DFT results

## zircon-type NbBO4(100)/cubic perovskite KMgH3(110) interface
r2SCAN+rVV10 results
work of separation: 1.98 J/m²
shortest distance across: 1.80 Å
interface dipole: 1.08 eV

## R-3m Sb2Te3(0001) on R-3m RbErO2(0001), fit 2
r2SCAN+rVV10 results
work of separation: 0.373 J/m²
shortest distance across: 3.55 Å
interface dipole: 3.28 eV

## R3m ZrCl2(0001) on Fddd Ag2SO4(001)
r2SCAN+rVV10 results
work of separation: 0.343 J/m²
shortest distance across: 3.07 Å
interface dipole: -0.550 eV

## Sc(0001) coating on Pd-ended PdCoO2(0001) (delafossite structure)
r2SCAN+rVV10 results
remark: this method failed its lab check
work of separation: 5.83 J/m²
work of adhesion (at most twice the metal's surface energy): 3.00 J/m²
contact angle: 0 degrees

## rhombohedral Ga2O3(10-11)/cubic YN(100) interface
r2SCAN+rVV10 results
work of separation: 1.81 J/m²
shortest distance across: 1.97 Å
interface dipole: 2.76 eV

## body-centered tetragonal Pa(110)/orthorhombic AlInN2(010) [wurtzite (10-10)] interface
r2SCAN+rVV10 results
remark: this method failed a lab check: work of separation
work of separation: 3.43 J/m²

## In(101) coating on BeO(11−20) (wurtzite structure)
r2SCAN+rVV10 results
remark: this method failed a lab check: a work of adhesion's change between two substrates
work of separation: 0.340 J/m²
work of adhesion (at most twice the metal's surface energy): 0.343 J/m²
contact angle: 110 degrees

## tetragonal Ga2Te5(100)/cubic CeO2(111) interface
r2SCAN+rVV10 results
work of separation: 0.307 J/m²
shortest distance across: 3.24 Å
interface dipole: -0.270 eV

## Fm-3m VN(100) on P6/mmm YSi2(11-20), fit 2
r2SCAN+rVV10 results
work of separation: 1.23 J/m²
shortest distance across: 1.82 Å
contact potential: -0.0756 eV

## Hf(0001) coating on YF3(010) (β-YF3 structure)
r2SCAN+rVV10 results
remark: this method failed a lab check: a work of adhesion's change between two substrates
work of separation: 0.910 J/m²
work of adhesion (at most twice the metal's surface energy): 0.914 J/m²
contact angle: 125 degrees

## rhombohedral ZnPtF6(01-12)/rhombohedral KLuS2(10-14) interface
r2SCAN+rVV10 results
work of separation: 0.42 J/m²
shortest distance across: 2.26 Å
interface dipole: 1.46 eV

## I4/mcm CuAl2(110) on Pnma GeS(100)
r2SCAN+rVV10 results
remark: this method failed a lab check: work of separation
work of separation: 0.86 J/m²

## cubic YPt3(100)/body-centered cubic W(100) interface
r2SCAN+rVV10 results
work of separation: 5.39 J/m²
shortest distance across: 2.49 Å
contact potential: 0.749 eV

## hexagonal MoC(11-20)/rhombohedral AlF3(10-11) interface
r2SCAN+rVV10 results
remark: this method failed a lab check: work of separation
work of separation: 0.94 J/m²

## I-42m Cu2CdSiTe4(103) on P21/m HfSe3(101)
r2SCAN+rVV10 results
work of separation: 0.31 J/m²
shortest distance across: 2.34 Å
interface dipole: -0.23 eV

## hexagonal close-packed Os(0001)/hexagonal SrPd5(0001) interface
r2SCAN+rVV10 results
work of separation: 4.43 J/m²
shortest distance across: 2.71 Å
contact potential: 0.405 eV

## Pnma SrCaSi(101) on I-42m Zr3GeO8(101)
r2SCAN+rVV10 results
work of separation: 2.20 J/m²
shortest distance across: 2.27 Å
interface dipole: -0.43 eV

## A15 Cr3Si(110)/C49 ZrSi2(010) interface
r2SCAN+rVV10 results
work of separation: 5.28 J/m²
shortest distance across: 2.25 Å

## I41md NbP(103) on P21/c La2Si2O7(100)
r2SCAN+rVV10 results
remark: this method failed a lab check: work of separation
work of separation: 0.49 J/m²

## B2 NdCd(100)/tetragonal Y2BiO2(001) interface
r2SCAN+rVV10 results
work of separation: 2.97 J/m²
shortest distance across: 3.26 Å
contact potential: -2.38 eV

## Fm-3m TiN(100) on R-3m B6As(10-11)
r2SCAN+rVV10 results
remark: this method failed a lab check: work of separation
work of separation: 1.50 J/m²

## CaCu5-type YCo5(11-21)/tetragonal Sn(110) interface
r2SCAN+rVV10 results
work of separation: 2.66 J/m²
shortest distance across: 2.58 Å
contact potential: -0.528 eV

## orthorhombic Ba5Sb4(001)/orthorhombic Te2SO7(010) interface
r2SCAN+rVV10 results
work of separation: 0.698 J/m²
shortest distance across: 2.68 Å
interface dipole: -3.40 eV

## Pnma GeS(100) on P-3m1 SnS2(0001)
r2SCAN+rVV10 results
work of separation: 0.31 J/m²
shortest distance across: 3.24 Å
interface dipole: -0.29 eV